r2SCAN meta-GGA gives SnPbSi6 [R3m, no. 160] a unit cell volume (hexagonal axes, 24 atoms) of 570.2 Å³.
SCAN+rVV10 predicts that AlMoSiN [P63mc] has a unit cell volume of 95.18 Å³ and a number of formula units Z of 2.
optB88-vdW predicts that PtCu [P4/nmm] has a unit cell volume of 55.43 Å³ and a number of atoms in the cell of 4.
PET-OMat-S (machine-learned potential) gives CsRbPtBi2 [Cmcm] a unit cell volume (20 atoms) of 828.0 Å³.
HSE06 hybrid DFT predicts that Li2CdCl4 [Imma] has a unit cell volume of 609.6 Å³ and a number of atoms in the cell of 28.
r2SCAN meta-GGA predicts that SrMg4O5 [C2/m, no. 12] has a unit cell volume of 224.9 Å³ and a number of atoms in the cell of 20.
GGA-PBEsol gives RuCoAl2 [P4/mmm, no. 123] a unit cell volume of 49.18 Å³ and a number of formula units Z of 1.
HSE06 hybrid DFT gives CsNbN2 [I-42d] a unit cell volume of 337.1 Å³, a number of formula units Z of 4 and a volume per atom of 21.07 Å³.